According to PET-OMAD-S (machine-learned potential), Li2ZnGeSe4 in Pmn21 has a unit-cell volume of 365.9 Å³, a number of atoms in the cell of 16 and a volume per atom of 22.87 Å³. According to DFT-r2SCAN, rock-salt lanthanum monoantimonide in No. 225 has a cell volume (Z = 4) of 282.7 Å³ and a volume per atom of 35.34 Å³. According to DFT-HSE06, In2 O12 Si3 Te1 in No. 3 has a volume of the unit cell (Z = 1) of 182.2 Å³. According to MACE-MPA-0 (machine-learned potential), rhombohedral trinickel disulphide has a volume of the conventional unit cell (hexagonal axes, Z = 3) of 201.3 Å³. According to DFT-PBEsol, delafossite RhPdO2 has a volume of the conventional unit cell (hexagonal axes, 12 atoms) of 141.6 Å³. According to MACE-MPA-0 (machine-learned potential), Ag1 In1 Sn1 in No. 216 has a volume of the unit cell (12 atoms) of 309.4 Å³. According to MS-PBEl, In1 Rh2 Ti1 in No. 123 has a cell volume V (4 atoms) of 62.65 Å³ and a volume per atom of 15.66 Å³. According to DFT-r2SCAN, Ba4 O8 Te1 V2 in No. 166 has a unit cell volume (hexagonal axes, 90 atoms) of 1872 Å³ and a volume per atom of 20.80 Å³. At the PBE+U level, C4 Gd1 Lu1 Ru2 in No. 51 shows a cell volume of 218.2 Å³ and a number of atoms in the cell of 16. At the MACE-MPA-0 (machine-learned potential) level, Ni2 Rh1 W1 in No. 123 shows a cell volume V of 51.72 Å³, a number of atoms in the cell of 4 and a volume per atom of 12.93 Å³. At the HSE12s level, C1 Mo2 Nb1 in No. 63 shows a unit cell volume of 207.8 Å³ and a number of atoms in the cell of 16. At the r²SCAN+rVV10 level, Hg2GeO4 in I41/a shows a cell volume (Z = 4) of 407.1 Å³.